DFT results

Compound & Space group & Functional & Result \\
\hline
AlNbTa$_2$ & P4/mmm, No. 123 & r²SCAN & shortest Ta–Al bond length 2.84 Å; shortest Ta–Nb bond length 2.84 Å \\
In$_6$SrY & P4/mmm, No. 123 & r²SCAN & closest In–In contact distance 3.28 Å; shortest Y–In bond length 3.28 Å; shortest Sr–In bond length 3.33 Å \\